Computed values

Sn4Ag3KGe3Si3As12 (R3), temperature: 300, bands: hse06, doping: 19 by Boltzmann transport at a constant relaxation time (r²SCAN's bands fitted to HSE06's, with spin-orbit coupling) => Seebeck coefficient with 10¹⁹ holes per cm³ at 300 K from the bands alone 374 μV/K, conductivity mass with 10¹⁹ holes per cm³ at 300 K 0.70 mₑ, complexity factor with 10¹⁹ holes per cm³ at 300 K 4.2, peak power factor with holes at 300 K for 10 fs 12.7 μW/(cm K²), peak power factor with holes at 300 K for 10 fs along the best axis 24.5 μW/(cm K²), ratio of the best axis's peak power factor with holes at 300 K to the worst axis's at that doping 3.6